First-principles data

Hf4PdZn3 (P4/mmm) | r²SCAN | bulk modulus K 133 GPa